Calculated properties

Rb<sub>2</sub>Ba<sub>3</sub>Cu<sub>2</sub>Sb<sub>2</sub>S<sub>10</sub> (space group C2/m) by r²SCAN+rVV10 → energy of formation -1.25 eV/atom
Zr<sub>3</sub>GeO (space group Cmcm) by r2SCAN → field gradient Vzz (Ge) 2.65 ×10²¹ V/m², field gradient's asymmetry (Ge) 0.22, quadrupole coupling size (Ge) 12.6 MHz, highest NQR line (Ge) 2.09 MHz, field gradient Vzz (O) 2.63 ×10²¹ V/m², field gradient's asymmetry (O) 0.15
HfNb2MoC4 (space group C2/m), -0.75% uniaxial strain along [001] by r2SCAN → lattice constant a 10.52 Å, lattice constant b 3.172 Å, lattice constant c 5.471 Å, density 9.388 g/cm³, mean distance to the nearest neighbour 2.214 Å, shortest distance from Nb to its first shell of neighbours 2.195 Å
Sc<sub>3</sub>IrC<sub>4</sub>(112) surface (space group Immm), C termination above Sc by r2SCAN → work function 3.59 eV
Pd2AsTe (space group P-6m2) by r2SCAN → states at Fermi level with spin-orbit coupling 0.51 per eV per atom
YPSe<sub>4</sub> (space group P2<sub>1</sub>/c) by r²SCAN+rVV10 → electron mass (along b) 0.65 m_e, electron mass (at 15° from the normal to the ab plane) 0.86 m_e, electron mass (at 15° from a) 1.3 m_e
CaRuGa (space group P4/nmm) by r2SCAN → mean Bader charge (Ca) 1.33 e, mean Bader charge (Ru) -0.94 e, mean Bader charge (Ga) -0.38 e
NiAuGe<sub>2</sub> (space group P-3m1) by the Boltzmann equation for a metal (r²SCAN, scaled by Ziman's formula, with PBEsol's spin-orbit correction) → phonon-limited resistivity at 77 K by Ziman's formula in r2SCAN, with any correction for spin-orbit coupling 4.30 μΩ cm
amorphous Si52B25Zr23 oxide by r²SCAN+rVV10 (remark: a learned potential made the glass) → density 2.89 g/cm³
NbNi<sub>2</sub>Al<sub>3</sub> (space group P4/mmm), neutral vacant Nb site, 24 atoms/cell by SCAN → density of states within about 0.4 eV of the Fermi level 0.447 states/eV per atom
AgCo<sub>2</sub>GaF<sub>8</sub> (space group C2/m) by r²SCAN+U shifted to the HSE06 gap → refractive index at 589 nm (along b) 1.55, refractive index at 589 nm (along a) 1.56, refractive index at 589 nm (along c) 1.57
PbFe4As10O22 (space group P-1), +1% biaxial strain in the (001) plane by rVV10 (remark: not the ground state) → lowest optical phonon at the zone centre (negative if imaginary) 36.09 cm⁻¹
Li<sub>4</sub>Sm<sub>3</sub>Ge<sub>4</sub> (space group Immm) by r2SCAN → elastic constant (C11) 139 GPa, elastic constant (C12) 44.6 GPa, elastic constant (C13) 24.5 GPa, elastic constant (C22) 102 GPa, elastic constant (C23) 22.6 GPa, elastic constant (C33) 152 GPa
RbLaS2 (space group R-3m, rhombohedral), (11-20) face, 4.3-Å-thick slab by SCAN+rVV10 → surface electron affinity 1.63 eV
LiHSe (space group Cc) by AFQMC → cohesive energy 2.963 eV/atom
PuCe2Sr3N6 (space group C2/m) by r2SCAN → hole mass (along b) 0.66 m_e, hole mass (at 19° from the normal to the bc plane) 2.0 m_e, hole mass (at 19° from c) 4.7 m_e
LaBiScO<sub>2</sub> (space group Cmcm) by r2SCAN → volume 20.6 Å³/atom
Au5AgSb (space group P4/mmm), -1.5% biaxial strain in the (100) plane by rSCAN → density of states within about 0.2 eV of the Fermi level 0.375 states/eV per atom
Li<sub>2</sub>CuNiF<sub>6</sub> (space group P2<sub>1</sub>/c) by HSE06 → calculated least direct gap 4.56 eV
I4/mmm Ba2PbO4(001) on Pmn21 Ag3PS4(100) by r²SCAN+rVV10 → work of separation 0.69 J/m², shortest distance across 2.02 Å, interface dipole -1.70 eV
UGeTe<sub>4</sub> (space group Cmc2<sub>1</sub>) by r²SCAN+rVV10 → nearest neighbours (Ge–Te) 2.69 Å, nearest neighbours (Te–Te) 2.75 Å, nearest neighbours (U–Te) 3.11 Å
Co12Ni12IrAu8 (space group P-3) by r2SCAN → energy of formation 0.08 eV/atom
VRuRhIr (space group Pmmm) by r2SCAN → electrons per atom (filled shells, Ir 5d) 7.8, band centre from the Fermi level (filled shells, Ir 5d) -3.54 eV
Co<sub>5</sub>Al<sub>6</sub>(100) surface (space group Immm), Co<sub>5</sub>Al<sub>6</sub> termination above Co<sub>5</sub>Al<sub>6</sub> by r2SCAN → moment within spheres of topmost atoms (Co) 1.06 μB